Computed values

NiPd2F9 in P321 was studied in r²SCAN, where its share of the equilibrium shape on {0001} equals 0.0 %.
monoclinic TiS₃ (titanium trisulfide) in P2₁/m, #11 was studied in r2SCAN+SOC (remark: The undoped crystal's own electrons and holes change the coefficient by 10 μV/K or more up to 10¹⁹ per cm³ at 600 K and up to 10¹⁹ at 900 K, and the second set's often at heavier doping and lower temperature too. Those values hang on the gap, and on giving electrons and holes the same relaxation time. r2SCAN usually makes a gap too narrow. HSE06 gives these bands a gap of 1.08 eV), where its undoped carriers of each sign (300 K) equals 2.9e+15 per cm³, its undoped carriers of each sign (600 K) equals 9.7e+17 per cm³ and its undoped carriers of each sign (900 K) equals 9e+18 per cm³.